Within r2SCAN+rVV10, C6H6AgNO3S (P2_1/c, no. 14) is found to have a field gradient Vzz (Ag) of -11.3 ×10²¹ V/m², a field gradient's asymmetry (Ag) of 0.23, a field gradient Vzz (N) of -5.52 ×10²¹ V/m², a field gradient's asymmetry (N) of 0.56, a quadrupole coupling size (N) of 2.73 MHz and a highest NQR line (N) of 2.42 MHz.

Within r2SCAN, YCu2In (P63/mmc) is found to have a field gradient Vzz (In) of 16.9 ×10²¹ V/m², a field gradient's asymmetry (In) of 0.00, a quadrupole coupling size (In) of 316 MHz and a highest NQR line (In) of 52.6 MHz.

In2AgNa3 (Fd-3m, no. 227) was studied in r2SCAN, where its field gradient Vzz (In) equals -0.37 ×10²¹ V/m², its field gradient's asymmetry (In) equals 0.00, its quadrupole coupling size (In) equals 6.98 MHz and its highest NQR line (In) equals 1.16 MHz.

BiSnSr2N (P4/mmm, no. 123) was studied in r2SCAN+rVV10, where its field gradient Vzz (Sr) equals -13.1 ×10²¹ V/m², its field gradient's asymmetry (Sr) equals 0.20, its quadrupole coupling size (Sr) equals 96.6 MHz, its highest NQR line (Sr) equals 16.0 MHz, its field gradient Vzz (Sn) equals -4.78 ×10²¹ V/m² and its field gradient's asymmetry (Sn) equals 0.00.

Al4GaAg8 (Amm2, no. 38) was studied in r2SCAN, where its field gradient Vzz (Ga) equals -2.75 ×10²¹ V/m², its field gradient's asymmetry (Ga) equals 0.78, its quadrupole coupling size (Ga) equals 11.4 MHz and its highest NQR line (Ga) equals 6.23 MHz.

Within r2SCAN+U, CoMg30BaO32 (P4/mmm, no. 123) is found to have a field gradient Vzz (Ba) of 1.96 ×10²¹ V/m², a field gradient's asymmetry (Ba) of 0.66, a quadrupole coupling size (Ba) of 11.2 MHz, a highest NQR line (Ba) of 5.98 MHz, a field gradient Vzz (Co) of 12.8 ×10²¹ V/m² and a field gradient's asymmetry (Co) of 0.24.

ordered Ba0.75Sr0.25Br2 (I4/mmm, no. 139) was studied in r2SCAN+rVV10, where its field gradient Vzz (Sr) equals 0.007 ×10²¹ V/m², its field gradient's asymmetry (Sr) equals 0.00, its quadrupole coupling size (Sr) equals 0.055 MHz, its highest NQR line (Sr) equals 0.009 MHz, its field gradient Vzz (Br) equals 1.91 ×10²¹ V/m² and its field gradient's asymmetry (Br) equals 0.14.

ordered PbZr0.2Ti0.8O3 (Cmm2, no. 35) was studied in r2SCAN, where its field gradient Vzz (Zr) equals 3.24 ×10²¹ V/m², its field gradient's asymmetry (Zr) equals 0.63, its quadrupole coupling size (Zr) equals 13.8 MHz and its highest NQR line (Zr) equals 3.88 MHz.